| Formula | Space group | Case | Method | Remark | Result |
|---|---|---|---|---|---|
| Na₈GeAs₄ | No. 227 | Na self-interstitial (Naᵢ), in the growth environment that most promotes this defect | r²SCAN with HSE06 band edges | further charges may be stable | formation energy at the VBM for charge state +1 -0.21 eV |
| CoB (cobalt monoboride) | No. 141 | Ni atom occupying a Co lattice site (Ni_Co), 1 of 16 replaced | DFT-r2SCAN | doubtful: it includes the strain energy of another functional's geometry | substitutional energy -0.19 eV |
| Föppl-structure lithium peroxide | - | +0.75% [11̄00] uniaxial strain | TASK | - | threshold energy for strong absorption (10 per micrometer) 5.796 eV; reflectance R at λ = 589 nm 5.320 %; refractive index n (λ = 589 nm) 1.600; k (589 nm) 0.000; refractive index n (λ = 193 nm) 1.809; k (193 nm) 0.629 |
| LaRhAsO | No. 129 | (100) surface plane, slab thickness = 8.2 Å | DFT-r2SCAN | - | density of states N(E) averaged over approximately E_F ± 0.2 eV 0.200 states/eV per atom |
| TiV₂O₇ | No. 205 | (100) surface plane | DFT-r2SCAN | - | VBM depth below vacuum 8.82 eV |
| Ba₃Ag₂Zn₂Sb₄ | No. 164 | - | r²SCAN+rVV10 | - | absorptive part of the interband relative permittivity at 0.5 eV 1.3; absorptive part of the interband relative permittivity at 0.75 eV 0.96; absorptive part of the interband relative permittivity at 1 eV 0.86; absorptive part of the interband relative permittivity at 1.25 eV 0.95; absorptive part of the interband relative permittivity at 1.5 eV 2.9; absorptive part of the interband relative permittivity at 2 eV 19 |
| Na₂Pb₃ThS₆ | No. 12 | - | r²SCAN+rVV10 | - | modulus of the thorium nuclear quadrupole coupling e²Qq/h 561 MHz; highest pure quadrupole resonance frequency of thorium 152 MHz |
| AgGa₅Te₈ | No. 111 | - | r²SCAN+rVV10 | - | number of electrons in occupied 4d states per Ag atom 9.9; VBM-referenced center of mass of the occupied Ag 4d partial DOS -3.98 eV; number of electrons in occupied 4s states per Ga atom 1.2; VBM-referenced center of mass of the occupied Ga 4s partial DOS -7.44 eV; number of electrons in occupied 4p states per Ga atom 1.9; number of electrons in occupied 5s states per Te atom 1.7 |
| Pb₂STe | No. 166 | at 2 GPa | DFT-HSE06 | - | calculated electronic band gap 0.83 eV |
| KAgF₃ (potassium trifluoroargentate(II)) | No. 221 | - | DFT (LDA) | - | density of states N(E) averaged over approximately E_F ± 0.4 eV 0.264 states/eV per atom |
| cassiterite (tin dioxide) | - | vacancy–H defect pair (V_O–Hᵢ) | DFT-HSE06 | - | spin magnetic moment in the +3 charge state 0 Bohr magnetons |
| PuBr₃ (plutonium tribromide) | No. 63 | sheet, number of layers: 1 | rVV10 | - | formation energy from the elements -1.88 eV atom⁻¹ |